First-principles data

With r2SCAN, we obtain for Sc6IrSe2 (space group P-62m) an occupation n_3d per Sc atom of 1.9, a barycentre of the filled part of the Sc 3d band referenced to the Fermi energy of -1.81 eV, an occupation n_5d per Ir atom of 8.1, a barycentre of the filled part of the Ir 5d band referenced to the Fermi energy of -3.36 eV, an occupation n_4p per Se atom of 4.7 and a barycentre of the filled part of the Se 4p band referenced to the Fermi energy of -5.16 eV.
With r2SCAN, we obtain for Sc5Co4Sn (space group P4/mmm) an occupation n_3d per Sc atom of 2.0, a barycentre of the filled part of the Sc 3d band referenced to the Fermi energy of -1.78 eV, an occupation n_3d per Co atom of 7.9, a barycentre of the filled part of the Co 3d band referenced to the Fermi energy of -1.79 eV, an occupation n_5s per Sn atom of 1.4 and a barycentre of the filled part of the Sn 5s band referenced to the Fermi energy of -8.07 eV.
Calculations on Mg3Zr5 (space group Cmmm, no. 65) with r2SCAN yield an occupation n_4d per Zr atom of 3.4 and a barycentre of the filled part of the Zr 4d band referenced to the Fermi energy of -1.17 eV.
With r2SCAN, we obtain for KTlO2 (space group R-3m, no. 166) an occupation n_2p per O atom of 5.0 and a normalized first moment of the occupied O 2p projected density of states about the VBM of -1.41 eV.
With r2SCAN, we obtain for Mg2Ru5SnSi2 (space group P4/mbm, no. 127) an occupation n_3p per Si atom of 2.7 and a barycentre of the filled part of the Si 3p band referenced to the Fermi energy of -4.23 eV.
Calculations on YAg2Ga2 (space group P4/nmm, no. 129) with r2SCAN yield an occupation n_4d per Y atom of 2.0, a barycentre of the filled part of the Y 4d band referenced to the Fermi energy of -2.08 eV, an occupation n_4d per Ag atom of 9.7, a barycentre of the filled part of the Ag 4d band referenced to the Fermi energy of -5.45 eV, an occupation n_4s per Ga atom of 1.3 and a barycentre of the filled part of the Ga 4s band referenced to the Fermi energy of -6.61 eV.
Calculations on SrEuCu2Sn4 (space group Amm2, no. 38) with r2SCAN yield an occupation n_5d per Eu atom of 1.7, a barycentre of the filled part of the Eu 5d band referenced to the Fermi energy of -2.94 eV, an occupation n_4f per Eu atom of 6.9, a barycentre of the filled part of the Eu 4f band referenced to the Fermi energy of -0.35 eV, an occupation n_3d per Cu atom of 9.7 and a barycentre of the filled part of the Cu 3d band referenced to the Fermi energy of -3.38 eV.
Calculations on CaPt2Al5 (space group Immm, no. 71) with r2SCAN yield an occupation n_5d per Pt atom of 9.1, a barycentre of the filled part of the Pt 5d band referenced to the Fermi energy of -4.40 eV, an occupation n_3p per Al atom of 2.3 and a barycentre of the filled part of the Al 3p band referenced to the Fermi energy of -3.66 eV.
With r2SCAN+U+rVV10, we obtain for TlPbMnCl6 (space group P1) an occupation n_3d per Mn atom of 5.1, a normalized first moment of the occupied Mn 3d projected density of states about the VBM of -3.71 eV, an occupation n_3p per Cl atom of 5.4 and a normalized first moment of the occupied Cl 3p projected density of states about the VBM of -2.02 eV.
Calculations on LaIrSi (space group P63/mmc, no. 194) with r2SCAN yield an occupation n_3p per Si atom of 2.8 and a barycentre of the filled part of the Si 3p band referenced to the Fermi energy of -3.33 eV.
With r2SCAN, we obtain for Cs3Hg2CdF9 (space group P-3m1) an occupation n_5p per Cs atom of 6.0, a normalized first moment of the occupied Cs 5p projected density of states about the VBM of -5.89 eV, an occupation n_5d per Hg atom of 9.9, a normalized first moment of the occupied Hg 5d projected density of states about the VBM of -4.21 eV, an occupation n_4d per Cd atom of 9.9 and a normalized first moment of the occupied Cd 4d projected density of states about the VBM of -5.82 eV.
With r2SCAN+rVV10, we obtain for Ba2ZnHfTe5 (space group Cmc21, no. 36) an occupation n_5p per Ba atom of 6.0, a normalized first moment of the occupied Ba 5p projected density of states about the VBM of -13.15 eV, an occupation n_3d per Zn atom of 10, a normalized first moment of the occupied Zn 3d projected density of states about the VBM of -6.86 eV, an occupation n_5d per Hf atom of 2.7 and an occupation n_5s per Te atom of 1.8.
With r2SCAN, we obtain for K2ZrGe2O7 (space group C2/c, no. 15) an occupation n_3p per K atom of 6.0, a normalized first moment of the occupied K 3p projected density of states about the VBM of -11.28 eV, an occupation n_4d per Zr atom of 1.7, a normalized first moment of the occupied Zr 4d projected density of states about the VBM of -2.71 eV, an occupation n_4s per Ge atom of 0.5 and a normalized first moment of the occupied Ge 4s projected density of states about the VBM of -6.61 eV.
Calculations on Pd2BiSb (space group P-6m2, no. 187) with r2SCAN yield an occupation n_4d per Pd atom of 9.3, a barycentre of the filled part of the Pd 4d band referenced to the Fermi energy of -3.35 eV, an occupation n_6s per Bi atom of 1.8, a barycentre of the filled part of the Bi 6s band referenced to the Fermi energy of -11.20 eV, an occupation n_6p per Bi atom of 3.1 and a barycentre of the filled part of the Bi 6p band referenced to the Fermi energy of -3.38 eV.
Calculations on ErCd2 (space group P6/mmm) with r2SCAN yield an occupation n_5d per Er atom of 2.6, a barycentre of the filled part of the Er 5d band referenced to the Fermi energy of -1.80 eV, an occupation n_4d per Cd atom of 9.9 and a barycentre of the filled part of the Cd 4d band referenced to the Fermi energy of -9.09 eV.
Calculations on Cu2Mn3Ti(PO4)6 (space group P1) with r2SCAN+U yield an occupation n_3p per P atom of 1.0, a normalized first moment of the occupied P 3p projected density of states about the VBM of -5.74 eV, an occupation n_2p per O atom of 5.0 and a normalized first moment of the occupied O 2p projected density of states about the VBM of -3.56 eV.